DFT results

## Rb3Mn2Se4 (C2/c)
r2SCAN+rVV10 results
mean Bader charge (Rb): 0.79 e
mean Bader charge (Mn): 1.08 e
mean Bader charge (Se): -1.13 e

## Y3Mg3Ir2Ga (No. 189)
r2SCAN results
mean Bader charge (Y): 1.61 e
mean Bader charge (Mg): 1.44 e
mean Bader charge (Ir): -3.07 e
mean Bader charge (Ga): -3.00 e